Calculated properties

DFT (r2SCAN) gives a Sb_Ge center (next to 5 Ge, 2 Nb and 3 Ti) in TiNb2Ge6 (C222) (on 1 of 24 sublattice sites) an a of 4.973 angstrom, a unit cell dimension b of 8.643 angstrom, a c lattice constant of 6.798 angstrom, a mean dopant–neighbour distance over the 10 closest atoms of 2.856 angstrom and a per-atom volume change ΔV/V0 of 1.300 %.